PBE predicts that HfZrRe2Si2 (space group P-62m) has a unit cell volume of 288.4 Å³ and a number of formula units Z of 3. r2SCAN gives Sc2PSb (space group P63/mmc) a conventional cell volume of 176.1 Å³ and a number of atoms in the cell of 8. r2SCAN+rVV10 predicts that Cd3ZnSe4 (space group P-43m) has a volume of the conventional unit cell of 214.2 Å³ and a number of formula units Z of 1. HSE06 gives AlB2-type manganese diboride (space group P6/mmm) a unit cell volume (3 atoms) of 24.80 Å³. r2SCAN gives yttrium orthosilicate (Y2SiO5) (space group Pnma) a cell volume of 395.5 Å³, a number of formula units Z of 4 and a volume per atom of 12.36 Å³. r2SCAN predicts that Tb5Fe12Sb7 (space group P4/mmm) has a cell volume V of 491.5 Å³ and a number of atoms in the cell of 24. MACE-MPA-0 (machine-learned potential) gives Y2CuO4 (space group I4/mmm) a volume of the conventional unit cell of 178.4 Å³ and a number of formula units Z of 2. PBEsol gives KNaZn2As2 (space group P-3m1) a conventional cell volume of 141.2 Å³, a number of atoms in the cell of 6 and a volume per atom of 23.53 Å³.